Computed values

crystal; symmetry; case; functional; remark; result
rhombohedral Zr7Cu4S16; #160; hydrogen interstitial; HSE; -; "donor level (+/0) above E_v 1.09 eV; donor level (+/0) below E_c 0.00 eV"
InP; -; magnesium-for-indium substitution next to a carbon-for-phosphorus substitution; r²SCAN; -; double acceptor level (-/2-) above E_v 0.25 eV
orthorhombic GaLa3O6; #36; nitrogen-for-oxygen substitution, site 4a: 0 0.45 0.7; r²SCAN with HSE06 band edges; -; "triple donor level (3+/2+) above E_v 1.29 eV; triple donor level (3+/2+) below E_c 4.19 eV; acceptor level (0/-) above E_v 2.35 eV; acceptor level (0/-) below E_c 3.13 eV"
monoclinic HfCu2Te2Se; #12; niobium-for-hafnium substitution; DD-RSH-CAM; -; "donor level (+/0) above E_v 0.06 eV; donor level (+/0) below E_c 0.94 eV; acceptor level (0/-) above E_v 0.75 eV; acceptor level (0/-) below E_c 0.24 eV"
TiSn2O4; P42/mbc; interstitial Ti; HSE; -; "transition level (4+/3+) above E_v 1.19 eV; transition level (4+/3+) below E_c 0.77 eV"
NiAs-type MgTe; -; missing tellurium atom; DD-RSH-CAM; further charges may be stable; "double donor level (2+/+) above E_v 1.54 eV; double donor level (2+/+) below E_c 0.13 eV"
rhombohedral ZrY2CaO6; #146; niobium-for-zirconium substitution; HSE; -; "donor level (+/0) above E_v 4.32 eV; donor level (+/0) below E_c 1.91 eV; acceptor level (0/-) above E_v 4.96 eV; acceptor level (0/-) below E_c 1.27 eV; double acceptor level (-/2-) above E_v 5.55 eV; double acceptor level (-/2-) below E_c 0.68 eV"
orthorhombic AlGaO3; #33; missing aluminum atom, site 4a: 0.19 0.16 0.41; r²SCAN with HSE06 band edges; -; "triple acceptor level (2-/3-) above E_v 3.12 eV; triple acceptor level (2-/3-) below E_c 2.16 eV"